Simulation summary

Im-3m Na(110) on P42/mnm RuIn3(101) was studied in r2SCAN+rVV10, where its shortest interfacial contact distance equals 3.04 Å and its interface dipole potential equals -1.44 eV.

hexagonal MoP(10-11)/TiO2(100) (P4_2/mnm) was studied in r2SCAN+rVV10, where its shortest interfacial contact distance equals 2.04 Å and its interface dipole potential equals -0.96 eV.

cubic NdS(100)/orthorhombic BaZnOS(010) was studied in r2SCAN+rVV10, where its shortest interfacial contact distance equals 2.92 Å and its interface dipole potential equals -0.444 eV.

tetragonal MgF2(110)/trigonal SiO2(10-10), lattice match 2 was studied in r2SCAN+rVV10, where its shortest interfacial contact distance equals 1.66 Å.

Within r2SCAN+rVV10, cubic CuI(111)B/rhombohedral B(10-11), lattice match 2 is found to have a shortest interfacial contact distance of 2.05 Å and an interface dipole potential of -0.233 eV.

Within r2SCAN+rVV10, monoclinic Ni3Sn4(001)/cubic MgO(100) is found to have a shortest interfacial contact distance of 2.17 Å and an interface dipole potential of 2.10 eV.

Within r2SCAN+rVV10, cubic Cu(110)/orthorhombic BaSiN2(010), lattice match 2 is found to have a shortest interfacial contact distance of 1.91 Å and an interface dipole potential of 3.83 eV.

Within r2SCAN+rVV10, hexagonal MoC(10-10)/orthorhombic LaScO3(001) is found to have a shortest interfacial contact distance of 1.40 Å and an interface dipole potential of 2.35 eV.

Within r2SCAN+rVV10, cubic Ti3InN(100)/cubic SrO(100) is found to have a shortest interfacial contact distance of 2.03 Å and an interface dipole potential of 3.27 eV.

Pm-3n V3Ge(100) on Pnma GeSe(100) was studied in r2SCAN+rVV10, where its shortest interfacial contact distance equals 2.41 Å and its interface dipole potential equals -0.27 eV.